Computed values

Q: What does DFT-r2SCAN give for Te in place of Si at the interface of C54-TiSi2(010) on Si(001) (1.35×10¹⁴ per cm²) (remark: a nearly equal site gives another shift; the contact is strongly strained; an idealized interface; this method failed its lab check)?
A: The segregation energy from bulk Si is -2.01 eV, the segregation energy from bulk C54-TiSi2 is -0.66 eV and the E_bulk(C54-TiSi2) − E_bulk(Si) of the dopant is -1.35 eV.

Task: estimate the DFT-r2SCAN result for Zn3Mg2SeS4 (space group I-4m2).
Answer: bulk-to-shear modulus ratio 2.52, longitudinal acoustic velocity 5.42 km/s, transverse speed of sound 2.76 km/s, average speed of sound 3.09 km/s, Debye temp. 332 K and minimum phonon thermal conductivity 0.79 W/m·K

Q: What does DFT-HSE06 give for the (001) Zr8La surface (space group I4/mmm) (9.0 Å thick)?
A: The work function Φ is 3.52 eV.

Task: estimate the DFT-r2SCAN result for ytterbium selenite fluoride (space group P2_1/c).
Answer: single-crystal elastic constant C44 45.7 GPa, single-crystal elastic constant C55 36.9 GPa, single-crystal elastic constant C66 43.7 GPa, single-crystal elastic constant C15 -10.9 GPa, single-crystal elastic constant C25 -13.7 GPa and single-crystal elastic constant C35 -11.8 GPa

Q: What does r2SCAN-L give for RuScHf (space group Pmmm)?
A: The formation energy is -0.46 eV atom⁻¹.

Q: What does DFT-r2SCAN give for Pd5TiMg4 (space group P4/mmm)?
A: The net spin moment is 0.00 Bohr magnetons per atom.

Task: estimate the DFT-r2SCAN result for PtPdRh (space group P3m1).
Answer: Rh atomic magnetic moment μ(Rh) 0.86 μ_B, Pd atomic magnetic moment μ(Pd) 0.39 μ_B and Pt atomic magnetic moment μ(Pt) 0.34 μ_B

Task: estimate the DFT-r2SCAN result for AlZn2Pd3Zr3 (space group Amm2).
Answer: single-crystal elastic constant C11 154 GPa, single-crystal elastic constant C12 125 GPa, single-crystal elastic constant C13 126 GPa, single-crystal elastic constant C22 210 GPa, single-crystal elastic constant C23 106 GPa and single-crystal elastic constant C33 206 GPa

Q: What does DFT-r2SCAN give for Sr5Si2N6 (space group C2/c)?
A: The vibrational free energy F_vib at T = 50 K is 64 meV/atom, the vibrational free energy F_vib at T = 100 K is 62 meV/atom, the vibrational free energy F_vib at T = 200 K is 50 meV/atom, the vibrational free energy F_vib at T = 298 K is 30 meV/atom, the vibrational free energy F_vib at T = 600 K is -67 meV/atom and the vibrational free energy F_vib at T = 1000 K is -250 meV/atom.

In experiments on YbF2 (Fm-3m), the density is 7.985 g/cm³ (293 K).
Task: estimate the DFT-r2SCAN result for ytterbium(II) fluoride (space group P4_2/mnm) (spin-paired calculation).
Answer: ρ 6.92 g/cm^3, E_coh 5.18 eV atom⁻¹ and density of states at the Fermi energy 0.929 per eV per atom

Q: What does DFT-PBEsol give for CdIn2SnAs3P (space group Cm) (Cm order with 50% unlike pairs)?
A: The formation energy is -0.13 eV atom⁻¹.

Task: estimate the r2SCAN+rVV10 result for Bi4PtPd2 (space group C2/m).
Answer: ωp 5.36 eV, root mean square (RMS) electron velocity on the Fermi surface 8.14 ×10⁵ m/s, bulk resistivity × electron mean free path 14.6 ×10⁻¹⁶ Ω m², ħω_p,min 4.42 eV, maximum plasma frequency 6.11 eV and ρλ along the most favorable axis 11.7 ×10⁻¹⁶ Ω m²